DFT results

monoclinic Ca2AgScTe4 [P2/m] by r2SCAN+rVV10 (remark: has imaginary modes) -> most imaginary phonon frequency -9 cm-1, highest phonon frequency 244 cm-1, highest longitudinal phonon frequency at gamma 244 cm-1